Simulation summary

Rh31Sn in Pm-3m was studied in DFT-r2SCAN, where its E$_{f}$ equals -0.02 eV atom⁻¹. A Cl substitutional on S (Cl$_\text{S}$) in antimony thiophosphate in #2 (site 2i at 0.24 0.63 0.66, in the growth that favours it most) was studied in r²SCAN+rVV10 with HSE06 band edges, where its formation energy (E$_{F}$ = E$_{g}$/2) equals 0.82 eV. Cs2CoFeS4 in Fddd (at 300 K) was studied in r²SCAN+rVV10 (remark: These force constants put the top of the spectrum at 387 cm⁻¹, where frozen waves give 444, so the fit is doubtful), where its 50% thermal conductivity accumulation frequency equals 39 cm^-1 and its 90% thermal conductivity accumulation frequency equals 170 cm^-1. ZnCdSi$_{2}$As$_{4}$ in #82 (+2% biaxial strain in the (100) plane) was studied in DFT-HSE06, where its volume per atom equals 23.3 A^3/atom. Mobile electrons in monoclinic Cu$_{2}$SiS$_{3}$ in #9 was studied in r²SCAN with spin–orbit coupling, where its absolute Seebeck coefficient S(T = 900 K) at doping level N = 1e+18 cm⁻³ equals -686 μV/K, its absolute Seebeck coefficient S(T = 900 K) at doping level N = 1e+19 cm⁻³ equals -490 μV/K, its absolute Seebeck coefficient S(T = 900 K) at doping level N = 1e+20 cm⁻³ equals -307 μV/K and its absolute Seebeck coefficient S(T = 900 K) at doping level N = 1e+21 cm⁻³ equals -158 μV/K. Al$_{8}$C$_{3}$N$_{4}$ in #166 was studied in DFT-r2SCAN, where its rms vibrational amplitude of aluminum in the c direction at 298 K equals 0.059 Å, its u$_{rms}$ of Al perpendicular to c at 298 K equals 0.061 Å, its rms vibrational amplitude of carbon in the c direction at 298 K equals 0.063 Å, its u$_{rms}$ of C perpendicular to c at 298 K equals 0.060 Å, its rms vibrational amplitude of nitrogen in the c direction at 298 K equals 0.058 Å and its u$_{rms}$ of N perpendicular to c at 298 K equals 0.063 Å. Within DFT-HSE06, VCr$_{4}$CuSe$_{8}$ in #216 is found to have an electronic dielectric constant of 12.4, a n of 3.52, a refractive index anisotropy (Δn) of 0.000, a reflectance in the transparent region below the gap of 0.311 and an optical polarizability of 54.9 Å³ per formula unit. MgNb2O6 in C2/m was studied in DFT-r2SCAN, where its m$_{h}$* (21° from c*) equals 1.6 m_e, its hole effective mass along the b axis equals 3.3 m_e and its effective hole mass 4° away from the [10−1] direction equals 6.6 m_e. Within r²SCAN+rVV10, BiCoY₃ in P2₁/m is found to have a 44 component of the elastic stiffness tensor in Voigt notation of 36.7 GPa, a 55 component of the elastic stiffness tensor in Voigt notation of 28.4 GPa, a 66 component of the elastic stiffness tensor in Voigt notation of 44.2 GPa, a 15 component of the elastic stiffness tensor in Voigt notation of -6.8 GPa, a 25 component of the elastic stiffness tensor in Voigt notation of 4.9 GPa and a 35 component of the elastic stiffness tensor in Voigt notation of -6.9 GPa. Within DFT-r2SCAN, the random-alloy phase of Y$_{1.958}$Sb$_{0.042}$O$_{3}$ in #206 (remark: The cell didn't keep the structure that is given, since the atoms of one kind of site moved 0.13 Å together, so its values are those of a distorted form) is found to have an average Y–O bond length of 2.29 Å and an average Sb–O bond length of 2.36 Å. I4/mcm Zr2Si(211) on P6/mmm YGa2(11-20) was studied in r²SCAN+rVV10, where its ideal work of separation equals 2.88 J m-2, its closest atomic contact across the interface equals 2.62 Å and its work function difference (Zr$_{2}$Si minus YGa$_{2}$) equals -0.37 eV. Within DFT-PBEsol, LuAlO3 in R-3c is found to have an E$_{f}$ of -3.37 eV atom⁻¹. Within r²SCAN with spin–orbit coupling, Cu$_{2}$SrSe$_{2}$ in #139 is found to have a valence-band spin splitting of 0.00 meV, a valence-band spin-splitting coefficient α of 0.00 eV Å, a spin splitting Δ$_{CB}$ of 0.00 meV and a spin-splitting parameter α of the conduction band of 0.00 eV Å. Within r²SCAN+rVV10, BiK$_{3}$Se$_{3}$ in #198 is found to have a phonon cut-off frequency ν$_{max}$ of 202 cm^-1, an ω$_{LO}$,max at Γ of 202 cm^-1, a phonon band center of 107 cm^-1, a Debye temperature θ$_{D}$ from the average phonon frequency of 206 K, a largest gap in the phonon spectrum of 11 cm^-1 and an energy of zero-point lattice vibrations of 20.0 meV per atom. Within DFT-r2SCAN, a pair made of a Ta substitutional on Sn and a N substitutional on O (Ta$_\text{Sn}$–N$_\text{O}$) in rutile tin(IV) oxide in #136 is found to have a (1+/0) level relative to the valence band maximum of 0.70 eV. Within DFT-HSE06, AlGaCs$_{2}$Se$_{4}$ in #5 is found to have a calculated direct band gap of 3.57 eV. RuNdSi$_{3}$ in #107 was studied in DFT-PBEsol, where its magnetization M equals 0.64 Bohr magnetons per atom. Within HSE06 with spin–orbit coupling, free holes in dibarium silicide in #62 is found to have an absolute Seebeck coefficient S(T = 600 K) at doping level N = 1e+18 cm⁻³ of 144 μV/K, an absolute Seebeck coefficient S(T = 600 K) at doping level N = 1e+19 cm⁻³ of 314 μV/K, an absolute Seebeck coefficient S(T = 600 K) at doping level N = 1e+20 cm⁻³ of 160 μV/K and an absolute Seebeck coefficient S(T = 600 K) at doping level N = 1e+21 cm⁻³ of 87 μV/K. β-cristobalite silicon(IV) oxide in #122 was studied in optB88-vdW, where its lowest zone-center optical phonon frequency (negative if imaginary) equals 157.7 cm^-1. Within r²SCAN+rVV10, VTaSe$_{3}$ in #12 is found to have a convex hull distance ΔE$_{hull}$ of 196 meV per atom, a cohesive energy E$_{c}$ of 5.10 eV atom⁻¹, a crystal density of 7.21 g/cm³ and a formation enthalpy with spin-orbit coupling of -0.824 eV atom⁻¹. Mn$_{2}$Ag$_{2}$GeS$_{6}$ in #12 was studied in DFT-r2SCAN, where its electron effective mass m$_{e}$* along the b direction equals 0.57 m_e, its m$_{e}$* at 9° from [101] equals 0.67 m_e and its m$_{e}$* at 12° from [10−1] equals 1.4 m_e. Ru$_{2}$BiO$_{5}$ in #62 was studied in r²SCAN+rVV10, where its largest atom-resolved magnetic moment equals 0.74 Bohr magnetons, its magnetisation μ$_{0M}$ equals 0.00 T, its magnitude of the spin polarization at the Fermi level equals 0.00 % and its magnetic energy difference ΔE = E$_{other}$ − E$_{FM}$ (lowest-energy other order) equals -44 meV per magnetic atom. A Cd vacancy (V$_\text{Cd}$) in Zn$_{4}$CdS$_{5}$ in #156 (site 1a at 0 0 0.21) was studied in r²SCAN with HSE06 band edges (remark: further charges may be stable), where its (2+/0) level relative to the valence band maximum equals 0.13 eV, its (2+/0) level's depth below the conduction band minimum equals 2.44 eV, its (1-/2-) level relative to the valence band maximum equals 1.13 eV and its (1-/2-) level's depth below the conduction band minimum equals 1.43 eV. MnTlNa$_{2}$Cl$_{8}$ in #2 was studied in DFT-HSE06, where its calculated bandgap energy equals 2.30 eV. Ca2Au3Bi in P6/mmm was studied in DFT-r2SCAN, where its number of 5d electrons per gold atom in filled states equals 9.8, its centre of gravity of the occupied Au 5d states with respect to the Fermi energy equals -4.38 eV, its number of 6s electrons per bismuth atom in filled states equals 1.9, its centre of gravity of the occupied Bi 6s states with respect to the Fermi energy equals -11.33 eV, its number of 6p electrons per bismuth atom in filled states equals 4.1 and its centre of gravity of the occupied Bi 6p states with respect to the Fermi energy equals -3.02 eV. Within DFT-r2SCAN, NbLaCa$_{2}$O$_{6}$ in #7 is found to have a number of 2p electrons per oxygen atom in filled states of 5.0 and an O 2p-band center vs. VBM (occupied states) of -1.59 eV. Within PBEsol+DMFT, NiPd$_{2}$ in #139 is found to have a largest screened d-shell local moment in the paramagnetic phase of 0.736 Bohr magnetons and a maximum equal-time d-shell moment of 1.068 Bohr magnetons. Within r²SCAN+rVV10, Rb2Cu2AuBr6 in C2/m is found to have a DOS at the Fermi level of 0.22 per eV per atom. Within DFT-PBEsol, AuV$_{4}$SiC$_{2}$ in #187 is found to have a G$_{VRH}$ of 102.3 GPa, an E$_{Hill}$ of 265.2 GPa, an elastic tensor component C$_{11}$ of 344.9 GPa, an elastic tensor component C$_{12}$ of 138.0 GPa, an elastic tensor component C$_{13}$ of 156.6 GPa and an elastic tensor component C$_{33}$ of 352.8 GPa. K$_{2}$H$_{2}$Te in #15 was studied in DFT (LDA), where its E$_{f}$ equals -0.70 eV atom⁻¹. osmium(IV) chloride in #65 was studied in r²SCAN+rVV10, where its convex hull distance ΔE$_{hull}$ equals 0.0 meV per atom, its cohesive energy E$_{c}$ equals 3.45 eV atom⁻¹, its crystal density equals 4.74 g/cm³ and its formation enthalpy with spin-orbit coupling equals -0.686 eV atom⁻¹. In the lab, OsCl4 (cubic, P4332) shows a density of 4.38 g/cm³ and a formation enthalpy of -255 kJ/mol (298 K). Within DFT-r2SCAN, La3Ir4Al7 in C2/m is found to have a ρλ product along the least favorable axis of 40.0 ×10⁻¹⁶ Ω m².